Task: estimate the r²SCAN with HSE06 band edges result for magnesium replacing neodymium in tetragonal Nd4Na5Si4O16F (I-4, no. 82) (remark: further charges may be stable).
Answer: zero phonon line (electron capture at charge 0) 4.41 eV, relaxation energy (electron capture at charge 0) 1.52 eV, mean phonon energy (electron capture at charge 0) 64 meV, lower bound on the Huang Rhys factor (electron capture at charge 0) 23.5, classical barrier to nonradiative capture (electron capture at charge 0) 1.38 eV and emission peak if radiative (electron capture at charge 0) 2.89 eV